Simulation summary

When Ba2AcBiO6 in Fm-3m is calculated with r2SCAN, the total magnetic moment per formula unit is 0.00 μB. When LiFeSe2 in P1 is calculated with r2SCAN+rVV10, the magnetic moment is 0.00 μB/formula unit. We ran r2SCAN on Na5TiNb3O12 in P3 and found that its magnetic moment is 0.00 μB/formula unit. When NbCrSi in P-62m is calculated with r2SCAN, the total magnetic moment is 2.2 μB per formula unit.